PET-OMat-S (machine-learned potential) predicts that hexagonal Hf<sub>4</sub>SnC<sub>2</sub>Se in #187 has a cell volume per atom of 16.8 Å3/atom. r2SCAN+U gives monoclinic MgMnAu<sub>2</sub>O<sub>6</sub> in #15 a cell volume per atom of 11.7 Å3/atom.